First-principles data

DFT (PBEsol) gives IrMn5 [No. 38] a unit cell volume (Z = 2) of 132.2 Å³. PBEsol+U gives WMoBa6O12 [No. 148] a unit cell volume (hexagonal axes) of 1083 Å³, a number of atoms in the cell of 60 and a volume per atom of 18.05 Å³. PET-OMat-S (machine-learned potential) gives YLiO2 [No. 129] a unit cell volume (8 atoms) of 100.7 Å³. DFT-LDA predicts that Ba2Au2Zn [Immm] (remark: doubtful: it relaxed to a cell whose proportions differ from the given one's by over 8%) has a unit cell volume of 271.9 Å³ and a number of formula units Z of 2. PET-OMAD-S (machine-learned potential) predicts that SnGeSi [Cm] has a unit cell volume of 303.3 Å³ and a number of atoms in the cell of 12. r2SCAN meta-GGA gives NdLiSb2 [No. 129] a unit cell volume (8 atoms) of 206.4 Å³ and a volume per atom of 25.80 Å³. r2SCAN+rVV10 gives Rb2SbBr5 [I4mm] a unit cell volume (Z = 2) of 581.0 Å³. PBE+U gives V3PbO7 [No. 11] a unit cell volume of 273.7 Å³ and a number of atoms in the cell of 22.